Simulation summary

NiAuSi2 [P-3m1] / r2SCAN meta-GGA / formation energy relative to the convex hull: 77 meV atom⁻¹ / cohesion energy: 4.56 eV per atom / electronic density of states at the Fermi level N(E_F): 0.36 per eV per atom / bare Sommerfeld coefficient: 3.40 mJ/(mol K²) / D_calc: 8.75 g/cc / ΔE_f with SOC: -0.215 eV per atom
Ta4WMo [P4/mmm] / PBEsol+DMFT / γ_el: 13.998 mJ/(mol K²)
W2CoNiP4 [P-3m1] / r2SCAN meta-GGA / formation energy relative to the convex hull: 0.0 meV atom⁻¹ / cohesion energy: 5.37 eV per atom / electronic density of states at the Fermi level N(E_F): 0.34 per eV per atom / bare Sommerfeld coefficient: 6.32 mJ/(mol K²) / D_calc: 9.56 g/cc / ΔE_f with SOC: -0.490 eV per atom
Ba2CaGa2P4 [C2/m] / r2SCAN+rVV10 / heat capacity C_v at 50 K: 65.7 J/(mol K) / heat capacity C_v at 100 K: 135.0 J/(mol K) / heat capacity C_v at 200 K: 191.7 J/(mol K) / heat capacity C_v at 298 K: 207.9 J/(mol K) / heat capacity C_v at 600 K: 220.5 J/(mol K) / heat capacity C_v at 1000 K: 223.2 J/(mol K)
MnNi9Ga2 [P4/mmm] / r2SCAN meta-GGA / formation energy relative to the convex hull: 6 meV atom⁻¹ / cohesion energy: 4.48 eV per atom / electronic density of states at the Fermi level N(E_F): 0.57 per eV per atom / bare Sommerfeld coefficient: 16.1 mJ/(mol K²) / D_calc: 9.00 g/cc
ScCoAs2 [P4/nmm] / r2SCAN meta-GGA / formation energy relative to the convex hull: 134 meV atom⁻¹ / cohesion energy: 4.39 eV per atom / electronic density of states at the Fermi level N(E_F): 0.56 per eV per atom / bare Sommerfeld coefficient: 5.24 mJ/(mol K²) / D_calc: 6.46 g/cc
Mn3Co4Ga [I4/mmm] / r2SCAN meta-GGA / heat capacity C_v at 50 K: 21.6 J/(mol K) / heat capacity C_v at 100 K: 92.0 J/(mol K) / heat capacity C_v at 200 K: 160.0 J/(mol K) / heat capacity C_v at 298 K: 180.0 J/(mol K) / heat capacity C_v at 600 K: 194.4 J/(mol K) / heat capacity C_v at 1000 K: 197.6 J/(mol K)
Mn5Co6As [Immm] / r2SCAN meta-GGA / formation energy relative to the convex hull: 41 meV atom⁻¹ / cohesion energy: 4.12 eV per atom / electronic density of states at the Fermi level N(E_F): 0.57 per eV per atom / bare Sommerfeld coefficient: 16.2 mJ/(mol K²) / D_calc: 8.41 g/cc
Ce3ZrO7 [Cmcm] / r2SCAN+U / formation energy relative to the convex hull: 6 meV atom⁻¹ / electronic density of states at the Fermi level N(E_F): 1.14 per eV per atom / bare Sommerfeld coefficient: 29.5 mJ/(mol K²) / D_calc: 6.41 g/cc
Ba3Hf2ZrO9 [P-3m1] / r2SCAN meta-GGA / entropy of lattice vibrations at 50 K: 34 J/(mol K) / entropy of lattice vibrations at 100 K: 117 J/(mol K) / entropy of lattice vibrations at 200 K: 268 J/(mol K) / entropy of lattice vibrations at 298 K: 386 J/(mol K) / entropy of lattice vibrations at 600 K: 621 J/(mol K) / entropy of lattice vibrations at 1000 K: 806 J/(mol K)
Rb3(CO3)F [R-3c] / r2SCAN meta-GGA / entropy of lattice vibrations at 50 K: 45.6 J/(mol K) / entropy of lattice vibrations at 100 K: 110.4 J/(mol K) / entropy of lattice vibrations at 200 K: 200.8 J/(mol K) / entropy of lattice vibrations at 298 K: 260.8 J/(mol K) / entropy of lattice vibrations at 600 K: 378.4 J/(mol K) / entropy of lattice vibrations at 1000 K: 472.8 J/(mol K)
La2NiPd3Ge4 [P-4m2] / r2SCAN meta-GGA / formation energy relative to the convex hull: 37 meV atom⁻¹ / cohesion energy: 4.85 eV per atom / electronic density of states at the Fermi level N(E_F): 0.59 per eV per atom / bare Sommerfeld coefficient: 13.8 mJ/(mol K²) / D_calc: 8.27 g/cc
YBiHf2O8 [P-1] / r2SCAN, harmonic, at constant volume / lattice specific heat at 298 K in the harmonic approximation (r2SCAN): 233 J/(mol K)
CsOsH2Br8 [P-1] / r2SCAN+rVV10 / entropy of lattice vibrations at 50 K: 115 J/(mol K) / entropy of lattice vibrations at 100 K: 236 J/(mol K) / entropy of lattice vibrations at 200 K: 396 J/(mol K) / entropy of lattice vibrations at 298 K: 498 J/(mol K) / entropy of lattice vibrations at 600 K: 689 J/(mol K) / entropy of lattice vibrations at 1000 K: 835 J/(mol K)
TaNb2MoCo8 [P3m1] / PBEsol+DMFT / γ_el: 66.58 mJ/(mol K²)
Ni3(P2O7)2 [P2_1/c] / r2SCAN+U / formation energy relative to the convex hull: 91 meV atom⁻¹ / electronic density of states at the Fermi level N(E_F): 0.06 per eV per atom / bare Sommerfeld coefficient: 2.7 mJ/(mol K²) / D_calc: 3.67 g/cc